First-principles data

## Sc$_{4}$Te$_{5}$Se [C2]
r2SCAN results
cell volume V: 590.6 Å³
number of formula units Z: 2
volume per atom: 29.53 Å³

## Ga$_{4}$Sc$_{3}$HfSb$_{4}$ [I4mm]
PBEsol results
volume of the conventional unit cell: 507.7 Å³
number of formula units Z: 2
volume per atom: 21.16 Å³

## K$_{3}$SbO$_{4}$ [P2/c]
r2SCAN results
volume of the unit cell (16 atoms): 259.2 Å³

## TiTl$_{2}$O$_{3}$ [Pnma]
r²SCAN+rVV10 results
unit cell volume (Z = 4): 446.9 Å³

## PaLi$_{5}$S$_{5}$ [C2/m]
r2SCAN results
unit cell volume: 448.4 Å³
number of atoms in the cell: 22

## Pt$_{2}$RhTa$_{3}$ [P4/mmm]
MS0 results
conventional cell volume: 93.51 Å³
number of formula units Z: 1

## TlInCdGeS4 [I222]
PET-MAD-S 1.6 (machine-learned potential) results
unit cell volume (Z = 2): 396.5 Å³

## Cu$_{2}$RuAl$_{3}$Co$_{2}$ [I4mm]
r2SCAN results
volume of the conventional unit cell: 200.2 Å³
number of atoms in the cell: 16

## 1T-PdS$_{2}$
SCAN+rVV10 results
cell volume (3 atoms): 53.36 Å³

## NaSmP2S6 [P21/c]
r²SCAN+D3 results
unit cell volume (40 atoms): 862.0 Å³

## rhombohedral CsGeBr3 [R3m]
optB88-vdW results
unit-cell volume (hexagonal axes): 526.6 Å³
number of atoms in the cell: 15
volume per atom: 35.11 Å³

## Fe$_{9}$ThGd$_{2}$ [R3m]
PBEsol results
volume of the unit cell (hexagonal axes, Z = 3): 523.4 Å³
volume per atom: 14.54 Å³

## HfK$_{2}$S$_{2}$F$_{2}$ [C2/m]
r²SCAN+rVV10 results
cell volume V (Z = 2): 291.8 Å³

## IrRuY [Imma]
PET-OMat-S (machine-learned potential) results
unit-cell volume (12 atoms): 215.6 Å³

## RbI$_{2}$Br [Cm]
r²SCAN+rVV10 results
unit cell volume (Z = 2): 331.8 Å³

## Sn$_{7}$Ge$_{3}$PbSi [P3m1]
r2SCAN results
unit cell volume: 374.3 Å³
number of atoms in the cell: 12

## InAlGa2As4 [Cm]
r2SCAN results
unit-cell volume: 386.0 Å³
number of formula units Z: 2

## CrScN$_{2}$ [R$\bar{3}$m]
r2SCAN results
unit cell volume (hexagonal axes): 119.6 Å³
number of atoms in the cell: 12

## WIn$_{4}$O$_{5}$ [I4/m]
r²SCAN+rVV10 results
unit-cell volume (Z = 2): 308.6 Å³

## FeHf$_{2}$Si$_{2}$ [C2/m]
r2SCAN results
conventional cell volume (Z = 4): 313.0 Å³

## IrCdRbI$_{3}$BrCl$_{2}$ [P1]
HSE06 results
cell volume V: 330.8 Å³
number of formula units Z: 1

## Pt$_{2}$GeSi [Pmc2$_{1}$]
PBE results
conventional cell volume: 129.2 Å³
number of formula units Z: 2

## NiAg2Cu4 [I4mm]
r²SCAN+rVV10 results
unit cell volume: 178.6 Å³
number of formula units Z: 2
volume per atom: 12.76 Å³

## CdHg$_{2}$SeTe$_{2}$ [P3m1]
PET-MAD-S 1.6 (machine-learned potential) results
unit-cell volume: 200.1 Å³
number of formula units Z: 1

## antiperovskite SnSc$_{3}$C
LAK results
volume of the unit cell: 95.32 Å³
number of formula units Z: 1

## Fr$_{4}$O$_{5}$Te [I4]
r²SCAN+rVV10 results
unit-cell volume (20 atoms): 490.0 Å³

## KAg11V4O16 [Pbca]
r2SCAN results
volume of the unit cell: 1836 Å³
number of atoms in the cell: 128

## PdV$_{3}$N [Pm$\bar{3}$m]
HSE06 results
unit cell volume (Z = 1): 58.79 Å³

## Mo$_{9}$P [I4/mmm]
PBE results
unit cell volume: 344.6 Å³
number of atoms in the cell: 20

## WNi7 [P-6m2]
MACE-MPA-0 (machine-learned potential) results
volume of the unit cell: 91.67 Å³
number of formula units Z: 1

## C$_{7}$H$_{6}$N$_{4}$Te [P$\bar{1}$]
r²SCAN+D3(BJ) results
remark: doubtful: the cell isn't fully relaxed
conventional cell volume: 405.2 Å³
number of formula units Z: 2

## epsilon-In$_{2}$S$_{3}$
PBE results
unit cell volume (hexagonal axes): 687.6 Å³
number of formula units Z: 6